Calculated properties

r2SCAN gives the (010) surface plane of post-perovskite calcium iridate an adsorption energy of whole H2 in r2SCAN of -0.15 eV.

r2SCAN gives the (001) surface plane of Al2USi (space group P4/mmm, #123) an adsorption energy of whole H2 in r2SCAN of -0.14 eV.

r2SCAN gives the (001) surface of Pr13In4As10 (space group Immm) an adsorption energy of whole H2 in r2SCAN of -0.09 eV.

r2SCAN predicts that the (010) surface plane of Zr2ScN3 (space group Immm, #71) has an adsorption energy of whole H2 in r2SCAN of -0.10 eV.